Ag₂Pt₅Cu (I4/mmm) was studied in EAM (force field), where its unit-cell volume (16 atoms) equals 233.6 Å³.
Within r2SCAN, Cu₂InBSe₄ (I4̄) is found to have a unit cell volume of 329.0 Å³ and a number of atoms in the cell of 16.
Within HSE06+D3, YbPO4 (I41/amd) is found to have a cell volume V of 273.8 Å³ and a number of atoms in the cell of 24.
Within BEEF-vdW, Cs₂Pb₂Cl₅Br (Amm2) is found to have a unit-cell volume of 776.8 Å³, a number of formula units Z of 2 and a volume per atom of 38.84 Å³.
Within r2SCAN, SrPbFeNbO₆ (F4̄3m) (remark: not the ground state) is found to have a cell volume V (40 atoms) of 507.6 Å³.
NbSn₂PtTe₈ (P2/m) was studied in LDA (remark: doubtful: it relaxed to a cell whose proportions differ from the given one's by over 8%), where its volume of the unit cell (12 atoms) equals 336.0 Å³ and its volume per atom equals 28.00 Å³.
CaLaGdCu₆ (P6̄m2) was studied in PBEsol, where its unit cell volume (Z = 1) equals 169.2 Å³.
Co₂B (I4/mcm) was studied in PBEsol, where its conventional cell volume equals 100.5 Å³, its number of atoms in the cell equals 12 and its volume per atom equals 8.377 Å³.
MgCdSTe (R3m) was studied in HISS, where its unit cell volume (hexagonal axes) equals 342.7 Å³, its number of atoms in the cell equals 12 and its volume per atom equals 28.56 Å³.
Within HSE06+D3, CdI2-type SiS2 (P-3m1) is found to have a cell volume V of 51.51 Å³ and a number of atoms in the cell of 3.
CdAgCu (I4mm) was studied in SOGGA11, where its unit cell volume equals 105.8 Å³, its number of formula units Z equals 2 and its volume per atom equals 17.63 Å³.
WMn2B2 (Cmmm) was studied in r2SCAN, where its unit-cell volume equals 195.6 Å³, its number of atoms in the cell equals 20 and its volume per atom equals 9.780 Å³.
Cd₃Sc₃As₃SeS₂ (Cm) was studied in LDA, where its unit cell volume (Z = 2) equals 626.6 Å³.
Within r2SCAN, CdCu2O3 (Pmmn) is found to have a cell volume V (12 atoms) of 142.4 Å³.
Within PBEsol, Mo₃CoB₃ (Cmcm) is found to have a cell volume V of 281.6 Å³ and a number of atoms in the cell of 28.
Within r2SCAN, BaZn₂Al (R3̄m) is found to have a volume of the unit cell (hexagonal axes, 12 atoms) of 301.1 Å³.
Within r2SCAN, Al₄SbAs₃ (P4̄3m) is found to have a unit-cell volume of 195.5 Å³ and a number of formula units Z of 1.
Within r2SCAN, Ba₃Au₂Zn₄ (C2/m) is found to have a unit-cell volume of 503.8 Å³ and a number of formula units Z of 2.
LaAu (Pnma) was studied in PBE, where its unit cell volume equals 223.5 Å³ and its number of atoms in the cell equals 8.
Within r2SCAN, Rb₂Cr₃Se₄ (Cm) is found to have a unit-cell volume (Z = 2) of 511.9 Å³ and a volume per atom of 28.44 Å³.
Within r2SCAN+rVV10, CaSnN₂ (R3̄m) is found to have a cell volume (hexagonal axes) of 155.5 Å³, a number of formula units Z of 3 and a volume per atom of 12.96 Å³.
Nb₂TiMo (Fm3̄m) was studied in r2SCAN, where its volume of the conventional unit cell equals 271.3 Å³ and its number of formula units Z equals 4.
Within RPBE, HgMgZnSe₃ (P1) is found to have a cell volume V (Z = 1) of 170.9 Å³ and a volume per atom of 28.49 Å³.
Within PBEsol, Pd₂Co₂Ni₂Ge₃ (Amm2) is found to have a unit cell volume of 228.0 Å³, a number of atoms in the cell of 18 and a volume per atom of 12.67 Å³.
wurtzite GaN (P63mc) was studied in PBE, where its unit-cell volume (4 atoms) equals 47.06 Å³.
CaMgAgAu (Cm) was studied in PBEsol, where its cell volume (8 atoms) equals 172.7 Å³.
α-TiCr₂ was studied in LDA, where its cell volume V (24 atoms) equals 301.6 Å³.
VFe₄ (I4/mmm) was studied in PET-OMat-S (machine-learned potential), where its conventional cell volume (10 atoms) equals 117.6 Å³.
Within rigid-ion Morse (force field), MgZn3O4 (Amm2) is found to have a volume of the conventional unit cell of 196.1 Å³, a number of formula units Z of 2 and a volume per atom of 12.26 Å³.
SrLa₂Te₂F₄ (I4/mmm) was studied in SevenNet-0+D3(BJ) (machine-learned potential), where its unit cell volume equals 377.6 Å³, its number of formula units Z equals 2 and its volume per atom equals 20.98 Å³.
Within SOGGA, Nb3MoRu2 (Cmmm) is found to have a unit cell volume (Z = 2) of 186.8 Å³.
BaSrTi₂O₆ (R3m) was studied in r2SCAN, where its unit cell volume (hexagonal axes) equals 374.6 Å³, its number of atoms in the cell equals 30 and its volume per atom equals 12.49 Å³.